Simulation summary

We ran DFT-r2SCAN on Sr2NiPt3Ge4 (P-4m2) and found that its germanium 4p occupation number per atom is 3.0 and its mean energy of the filled germanium 4p states measured from the Fermi level is -3.52 eV. We ran DFT-r2SCAN on Mo2Ni3Pt3 (Immm) and found that its molybdenum 4d occupation number per atom is 5.2, its mean energy of the filled molybdenum 4d states measured from the Fermi level is -3.12 eV, its nickel 3d occupation number per atom is 8.8, its mean energy of the filled nickel 3d states measured from the Fermi level is -1.87 eV, its platinum 5d occupation number per atom is 8.9 and its mean energy of the filled platinum 5d states measured from the Fermi level is -3.88 eV. We ran DFT-r2SCAN on LaSc4Se6 (Cmcm) and found that its lanthanum 5d occupation number per atom is 1.8, its lanthanum 4f occupation number per atom is 0.2, its mean energy of the filled lanthanum 4f states measured from the Fermi level is -2.83 eV, its scandium 3d occupation number per atom is 1.9, its mean energy of the filled scandium 3d states measured from the Fermi level is -3.37 eV and its selenium 4p occupation number per atom is 4.7. We ran DFT-r2SCAN on PdCu4Au5 (P4/mmm) and found that its palladium 4d occupation number per atom is 9.5, its mean energy of the filled palladium 4d states measured from the Fermi level is -2.15 eV, its copper 3d occupation number per atom is 9.8, its mean energy of the filled copper 3d states measured from the Fermi level is -2.50 eV, its gold 5d occupation number per atom is 9.8 and its mean energy of the filled gold 5d states measured from the Fermi level is -4.66 eV. When C8H8BiCl3N4 (P-1) is calculated with r2SCAN+rVV10, the nitrogen 2p occupation number per atom is 3.6, the mean energy of the filled nitrogen 2p states measured from the valence band edge is -4.56 eV, the hydrogen 1s occupation number per atom is 0.7, the mean energy of the filled hydrogen 1s states measured from the valence band edge is -6.16 eV, the chlorine 3p occupation number per atom is 5.5 and the mean energy of the filled chlorine 3p states measured from the valence band edge is -1.45 eV. When Y3Ni2Rh4 (P-1) is calculated with DFT-r2SCAN, the yttrium 4d occupation number per atom is 2.1, the mean energy of the filled yttrium 4d states measured from the Fermi level is -2.62 eV, the nickel 3d occupation number per atom is 8.8, the mean energy of the filled nickel 3d states measured from the Fermi level is -1.82 eV, the rhodium 4d occupation number per atom is 8.3 and the mean energy of the filled rhodium 4d states measured from the Fermi level is -2.67 eV. We ran r2SCAN+rVV10 on Cs3Te22 (I4/m) and found that its cesium 5p occupation number per atom is 6.0, its mean energy of the filled cesium 5p states measured from the Fermi level is -8.45 eV, its tellurium 5s occupation number per atom is 1.9, its mean energy of the filled tellurium 5s states measured from the Fermi level is -10.96 eV, its tellurium 5p occupation number per atom is 4.1 and its mean energy of the filled tellurium 5p states measured from the Fermi level is -2.53 eV. We ran r2SCAN+U on Co2CrTi3(PO4)6 (R3) and found that its cobalt 3d occupation number per atom is 7.1, its mean energy of the filled cobalt 3d states measured from the valence band edge is -5.06 eV, its chromium 3d occupation number per atom is 4.0, its mean energy of the filled chromium 3d states measured from the valence band edge is -4.14 eV, its titanium 3d occupation number per atom is 1.9 and its mean energy of the filled titanium 3d states measured from the valence band edge is -5.78 eV. We ran DFT-r2SCAN on La2FePdSi4 (Amm2) and found that its lanthanum 5d occupation number per atom is 2.3, its mean energy of the filled lanthanum 5d states measured from the Fermi level is -2.53 eV, its lanthanum 4f occupation number per atom is 0.2, its mean energy of the filled lanthanum 4f states measured from the Fermi level is -1.93 eV, its iron 3d occupation number per atom is 6.8 and its mean energy of the filled iron 3d states measured from the Fermi level is -2.20 eV. When Zr4NbFe5 (P4/mmm) is calculated with DFT-r2SCAN, the zirconium 4d occupation number per atom is 3.2, the mean energy of the filled zirconium 4d states measured from the Fermi level is -2.19 eV, the niobium 4d occupation number per atom is 4.3, the mean energy of the filled niobium 4d states measured from the Fermi level is -2.53 eV, the iron 3d occupation number per atom is 6.9 and the mean energy of the filled iron 3d states measured from the Fermi level is -1.74 eV. When 1T-TaS2 (P-3m1) is calculated with r2SCAN+rVV10, the tantalum 5d occupation number per atom is 3.8, the sulfur 3p occupation number per atom is 4.4 and the mean energy of the filled sulfur 3p states measured from the Fermi level is -4.15 eV. We ran DFT-r2SCAN on KMo2SbO8 (P-1) and found that its antimony 5p occupation number per atom is 1.4, its mean energy of the filled antimony 5p states measured from the valence band edge is -3.79 eV, its oxygen 2p occupation number per atom is 4.8 and its mean energy of the filled oxygen 2p states measured from the valence band edge is -2.92 eV. We ran DFT-r2SCAN on ScZrNi2Sb2 (I-42d) and found that its scandium 3d occupation number per atom is 2.0, its mean energy of the filled scandium 3d states measured from the Fermi level is -3.08 eV, its zirconium 4d occupation number per atom is 3.2, its mean energy of the filled zirconium 4d states measured from the Fermi level is -3.38 eV, its nickel 3d occupation number per atom is 8.9 and its mean energy of the filled nickel 3d states measured from the Fermi level is -3.01 eV. When C12H16BrFN2Pd (P-1) is calculated with r2SCAN+rVV10, the carbon 2p occupation number per atom is 2.9, the mean energy of the filled carbon 2p states measured from the valence band edge is -4.91 eV, the bromine 4p occupation number per atom is 5.6, the mean energy of the filled bromine 4p states measured from the valence band edge is -1.18 eV, the fluorine 2p occupation number per atom is 5.3 and the mean energy of the filled fluorine 2p states measured from the valence band edge is -6.00 eV. When V4Cr2Ga (R-3m) is calculated with DFT-r2SCAN, the vanadium 3d occupation number per atom is 4.0, the mean energy of the filled vanadium 3d states measured from the Fermi level is -1.27 eV, the chromium 3d occupation number per atom is 5.1, the mean energy of the filled chromium 3d states measured from the Fermi level is -1.77 eV, the gallium 4s occupation number per atom is 1.2 and the mean energy of the filled gallium 4s states measured from the Fermi level is -7.16 eV. We ran r2SCAN+rVV10 on C15H15AsMoO3Si (P-1) and found that its carbon 2p occupation number per atom is 2.9, its mean energy of the filled carbon 2p states measured from the valence band edge is -4.87 eV, its arsenic 4s occupation number per atom is 1.6, its mean energy of the filled arsenic 4s states measured from the valence band edge is -9.18 eV, its arsenic 4p occupation number per atom is 2.7 and its mean energy of the filled arsenic 4p states measured from the valence band edge is -2.72 eV.